Computed values

Task: estimate the r²SCAN+U result for Sr3Fe2NbO9 (P-3m1, No. 164).
Answer: second-order elastic constant C11 294 GPa, second-order elastic constant C12 114 GPa, second-order elastic constant C13 100 GPa, second-order elastic constant C33 306 GPa, second-order elastic constant C44 83.0 GPa and second-order elastic constant C14 16.7 GPa

Q: What does the RPA on the bulk modulus (on r²SCAN's orbitals) give for Ti3MoAl2 (P4/mmm, No. 123)?
A: The B_0 (RPA) is 129 GPa.

Q: What does r²SCAN+rVV10 give for Tl2PmDyS4 (P2/m, No. 10)?
A: The electron DOS effective mass is 1.9 m₀, the 300 K effective density of conduction-band states N_C is 6.4e+19 cm^-3, the ΔE to next CB is 0.02 eV, the hole mass is 0.36 m₀, the m*_DOS,h is 0.38 m₀ and the effective density of states for holes at T = 300 K is 6e+18 cm^-3.

Q: What does DFT-HSE06 give for the vacancy-magnesium pair (V_B–Mg_B) in h-BN (P63/mmc, No. 194) (remark: Mg_B–v_B(-1) has rearranged away from the named sites; Mg_B–v_B can rearrange into a lower defect)?
A: The total magnetization for charge state q = -1 is 1 μ_B.

Q: What does r²SCAN+rVV10 shifted to the HSE06 gap give for C17H13Cl2NO4 (P-1, No. 2)?
A: The direct absorption onset at α = 1 μm⁻¹ is 3.46 eV, the computed absorption onset energy minus bandgap is 0.05 eV, the direct absorption onset at α = 10 μm⁻¹ is 3.49 eV, the direct contribution to the absorption coefficient at 589 nm is 0.00 per μm and the maximum theoretical PV efficiency for a 0.5-micrometer-thick absorber (direct absorption only) is 0.9 %.

Task: estimate the r²SCAN+D3(BJ)-ATM result for Cu4Si (I4/m, No. 87) (+1% uniaxial strain along [110], other dimensions held).
Answer: computed bandgap energy 0.00 eV

Task: estimate the DFT-r2SCAN result for TmScGe2O7 (C2, No. 5).
Answer: energy separation ΔE to the next valence band 0.06 eV

Task: estimate the DFT-r2SCAN result for V4MnFe2 (I4/mmm, No. 139).
Answer: bulk modulus K 114 GPa

Task: estimate the DFT-r2SCAN result for HfZrSb (Pnma, No. 62).
Answer: 5d orbital population per Hf atom (occupied states) 3.3, hafnium 5d band centre (filled states only, Fermi level at zero) -1.68 eV, 4d orbital population per Zr atom (occupied states) 3.2, zirconium 4d band centre (filled states only, Fermi level at zero) -1.72 eV, 5s orbital population per Sb atom (occupied states) 1.4 and antimony 5s band centre (filled states only, Fermi level at zero) -10.35 eV

Task: estimate the DFT-r2SCAN result for Ca2RhIr3Sb4 (P-4m2, No. 115).
Answer: mean Ca Bader volume 14.3 Å³, mean Rh Bader volume 21.2 Å³, mean Ir Bader volume 25.7 Å³ and mean Sb Bader volume 21.8 Å³

Q: What does DFT-r2SCAN give for Mg3RhIr2Sn3 (P-62m, No. 189)?
A: The average net Bader charge per Mg atom is 1.61 e, the average net Bader charge per Rh atom is -1.34 e, the average net Bader charge per Ir atom is -1.93 e and the average net Bader charge per Sn atom is 0.12 e.

Task: estimate the DFT-r2SCAN result for LaLuSbBi (Cm, No. 8).
Answer: cell volume per atom 32.4 Å3/atom